We ran r²SCAN with spin–orbit coupling on MnCrAsO₆ [P4₂nm, no. 102] and found that its magnetic anisotropy constant is -0.24 MJ/m³.

When alpha-lithium oxide (temperature: 300) is calculated with DFT-r2SCAN, the lattice thermal conductivity in its best direction at 300 K by the Boltzmann equation in r2SCAN is 22.39 W/(m K), the mean lattice thermal conductivity with one isotope of each element at 300 K by the Boltzmann equation in r2SCAN is 23.25 W/(m K), the share of the heat-carrying phonons' scattering that is by four-phonon collisions at 300 K by the Boltzmann equation in r2SCAN is 10.0 %, the free path beyond which half of the heat is carried at 300 K by the Boltzmann equation in r2SCAN is 11.4 nm, the lattice thermal conductivity along a at 300 K by the Boltzmann equation in r2SCAN is 22.39 W/(m K) and the lattice thermal conductivity along b at 300 K by the Boltzmann equation in r2SCAN is 22.39 W/(m K).

When interstitial Ca in Ca5Si2O8(CO3) [P21/c] is calculated with r²SCAN with HSE06 band edges (remark: further charges may be stable), the unpaired electrons (charge +2) is 0.00, the unpaired electrons (charge +1) is 1 and the unpaired electrons (charge 0) is 0.00.

We ran r²SCAN with HSE06 band edges on a Sb monovacancy in marcasite-type ruthenium diantimonide (at the allowed chemical potentials that minimize its formation energy) (remark: further charges may be stable) and found that its formation energy with Fermi level in mid gap is 3.11 eV.

We ran DFT-r2SCAN on Ca2Al3Si4 [Cmc21] and found that its density is 2.70 g/cm³.

We ran optB86b-vdW on NaLi₂LaBi₂ [P-3m1, no. 164] (remark: doubtful: the gap is so narrow that the bands may be inverted) and found that its mean electron mass is 0.40 m_e.

When Sr₅P₈ [C2/m, no. 12] (T = 600 K) is calculated with r²SCAN+rVV10, the frequency below which heat is carried (50%) is 58 cm-1 and the frequency below which heat is carried (90%) is 122 cm-1.

We ran r²SCAN+U+rVV10 on KMgTiBr₆ [Cc, no. 9] and found that its Curie Weiss temperature is 0.40 K.

When Lu₂Cu₂O₂SeS [P4mm, no. 99] is calculated with r²SCAN shifted to the HSE06 gap, the calculated onset above band gap is 0.05 eV, the onset of direct absorption at 10 per μm is 3.62 eV, the direct absorption at 589 nm is 0.00 per μm and the efficiency of an ideal solar cell 0.5 μm thick by direct absorption is 13.7 %.

We ran DFT-HSE06 on substitutional Ge on the Si site (10-fold site) in Y₅Si₃ [Fmmm, no. 69] (1 in every 12 substituted) and found that its substitution energy is -0.41 eV.

When a BN(0001) [P6₃/mmc]/MoTe₂(0001) [P6₃/mmc] heterostructure, fit 2 is calculated with r²SCAN+rVV10 with HSE06 band edges, the valence offset (film less substrate) is -2.26 eV and the conduction offset (film less substrate) is 2.04 eV.

We ran DFT-r2SCAN on Ca₈Rh₂Pt [Cm, no. 8] and found that its plasma frequency is 2.56 eV, its rms Fermi velocity is 3.39 ×10⁵ m/s, its resistivity times mean free path is 26.8 ×10⁻¹⁶ Ω m², its lowest plasma frequency is 2.29 eV, its highest plasma frequency is 2.98 eV and its resistivity times mean free path along best axis is 20.7 ×10⁻¹⁶ Ω m².

We ran HSE06+D3 on CaTaO2N [P212121] and found that its net moment is 0.00 μB/atom.

When BaSrAuAs [F-43m] is calculated with r²SCAN+rVV10, the distance to the next valence band is 0.80 eV.

When electron carriers in Y₃Ag₃TiS₈ [R-3m, no. 166] is calculated with r²SCAN with spin–orbit coupling (remark: The undoped crystal's own electrons and holes change the coefficient by 10 μV/K or more up to 10¹⁸ per cm³ at 600 K and up to 10¹⁹ at 900 K, and the second set's often at heavier doping and lower temperature too. Those values, of which some even have their sign reversed, hang on the gap, and on giving electrons and holes the same relaxation time. r2SCAN usually makes a gap too narrow. HSE06 gives these bands a gap of 1.70 eV), the Seebeck coefficient at 300 K (doping 1e+18 per cm³) is -713 μV/K, the Seebeck coefficient at 300 K (doping 1e+19 per cm³) is -514 μV/K, the Seebeck coefficient at 300 K (doping 1e+20 per cm³) is -318 μV/K and the Seebeck coefficient at 300 K (doping 1e+21 per cm³) is -135 μV/K.

We ran DFT-r2SCAN on Hf6NiRu5 [Immm] and found that its mean Bader basin volume (Hf) is 13.1 Å³, its mean Bader basin volume (Ni) is 16.4 Å³ and its mean Bader basin volume (Ru) is 21.2 Å³.

When the F–vacancy complex (F_O–V_O) in cubic yttrium oxide is calculated with DFT-HSE06 (remark: shallow levels aren't counted), the highest stable charge is 3 e and the lowest stable charge is -2 e.

When Rb₃OsH₇ [Fmm2, no. 42] is calculated with DFT-HSE06, the calculated least direct gap is 3.91 eV, the calculated band gap with spin-orbit coupling is 3.73 eV and the calculated least direct gap with spin-orbit coupling is 3.74 eV.

When C12H14N2O2 [P-1] is calculated with r²SCAN+rVV10, the hole mass (along a) is 2.1 m_e.

When Ge₃₆Te₂₈S₃₆ glass is calculated with r²SCAN with HSE06's shift (remark: a learned potential made the glass), the refractive index at 1550 nm is 2.954.

When LiAlP4O12 [Pbcn] is calculated with DFT-r2SCAN, the quadrupole coupling size (Al) is 2.07 MHz and the highest NQR line (Al) is 0.598 MHz.

We ran HSEsol on Ge₃Sn₃Se₅Te [C2/m, no. 12] and found that its calculated band gap is 0.00 eV.

When TiRhAg₂ [I4/mmm, no. 139] (under 1.5 GPa) is calculated with PET-OMat-S (machine-learned potential), the lowest optical phonon at the zone centre (negative if imaginary) is 96.85 cm⁻¹.

When Ag₂CuSbS₄ [I-42m, no. 121] is calculated with r²SCANh, the volume is 22.4 Å³/atom.

We ran r²SCAN+rVV10 shifted to the HSE06 gap on Mg(HF)₂(AsF₆)₂ [P-1, no. 2] and found that its onset of direct absorption at 1 per μm is 8.12 eV, its calculated onset above band gap is 0.16 eV, its onset of direct absorption at 10 per μm is 8.76 eV, its direct absorption at 589 nm is 0.00 per μm and its efficiency of an ideal solar cell 0.5 μm thick by direct absorption is 0.0 %.

When the a-B₀.₇Dy₀.₃O₁.₅/Si interface is calculated with r²SCAN with hybrid band edges (remark: a learned potential made the glass; this method failed its lab check; 4f levels left out), the electron barrier is 2.708 eV and the hole barrier is 4.253 eV.

When Mn₂VGa [P4/mmm, no. 123] is calculated with DFT-r2SCAN, the net moment is 1.00 μB/atom. Experimentally, Mn2VGa (L21, Fm-3m) has a saturation moment per atom of 0.47 μB (at 4.2 or 5 K).

When CsAuCl₂ [R-3m, no. 166] is calculated with r²SCAN+rVV10, the energy above hull is 167 meV/atom, the cohesive energy is 3.05 eV/atom, the density is 3.53 g/cm³ and the formation energy with spin-orbit coupling is -1.227 eV/atom.

We ran r²SCAN+rVV10 on Sr₄CuSbTe₃ [P6₃/mmc, no. 194] and found that its volume is 33.0 Å³/atom.

We ran DFT-HSE06 on As on Ge's site next to As on Ge's site in rutile GeO2 [P42/mnm] and found that its binding energy (positive if they attract) (As_Ge(+1) + As_Ge(+1) → As_Ge–As_Ge(+2)) is -0.33 eV and its binding energy (positive if they attract) (As_Ge(-1) + As_Ge(+1) → As_Ge–As_Ge(0)) is 0.65 eV.

When MnPb [P2₁3, no. 198] is calculated with DFT-PBEsol, the net moment is 1.54 μB/atom.

We ran DFT-r2SCAN on Sr₂Ta₂O₅N [P4/mmm, no. 123] and found that its field gradient Vzz (Ta) is -14.2 ×10²¹ V/m², its field gradient's asymmetry (Ta) is 0.00, its quadrupole coupling size (Ta) is 1086 MHz, its highest NQR line (Ta) is 233 MHz, its field gradient Vzz (N) is -3.45 ×10²¹ V/m² and its field gradient's asymmetry (N) is 0.00.